VTcF6 (R-3) | PBE+U | density 3.63 g/cm³